Simulation summary

* rutile ruthenium dioxide (100) with a tetragonal hafnium oxide (100) (distorted by relaxation) overlayer: r2SCAN+rVV10 (remark: an idealized interface; this method failed its lab check) reciprocal of the frozen-ion interface capacitance per unit area 2.7 m²/F, clamped-ion EOT penalty 0.9 Å